According to r²SCAN, Pd4AuB [C2/m] has a total magnetic moment of 0.00 μB per formula unit.
According to v2-sregTM, LaErIr2Al [C2] (remark: another spin order may be lower) has a total magnetic moment of 2.80 μB per formula unit.
At the rev-vdW-DF2 level, CuSn2Zn3O6 [P4mm] shows a total magnetic moment of 0.20 μB per formula unit.
At the r²SCAN level, YMnC2 [Cmcm] shows a total magnetic moment of 1.87 μB per formula unit.
At the PBEsol level, Fe3Cd [Pm-3n] (remark: another spin order may be lower) shows a total magnetic moment of 7.11 μB per formula unit.
At the r2SCAN+rVV10 level, NaC3ON3 [Pbca] shows a total magnetic moment of 0.00 μB per formula unit.
At the WC level, Ti4MgZnS8 [F-43m] (remark: doubtful; another spin order may be lower) shows a total magnetic moment of 0.64 μB per formula unit.
At the r²SCAN level, AgZnGaS3 [Cm] shows a total magnetic moment of 0.00 μB per formula unit.
At the r2SCAN+rVV10 level, Nd2MgSe4 [Fd-3m] (remark: 4f moments left out) shows a total magnetic moment of 0.00 μB per formula unit.
At the LDA level, V3CrO8 [Immm] (remark: another spin order may be lower) shows a total magnetic moment of 4.96 μB per formula unit.
At the PBEsol level, GdAuF6 [R-3] (remark: doubtful; another spin order may be lower) shows a total magnetic moment of 5.00 μB per formula unit.
According to PBEsol, BaZn2Ga2N4 [P42/m] has a total magnetic moment of 0.00 μB per formula unit.
According to HSE06, AgMnO2 [C2/m] (remark: not the ground state) has a total magnetic moment of 4.0 μB per formula unit.
According to r²SCAN, Ti2O2N [P-3m1] (remark: the magnetic order is undecided) has a total magnetic moment of 0.67 μB per formula unit.
According to r²SCAN, NaBa2Cd2Bi4 [Cmce] has a total magnetic moment of 0.00 μB per formula unit.
At the HSE06 level, LiTa3O8 [C2/c] shows a total magnetic moment of 0.00 μB per formula unit.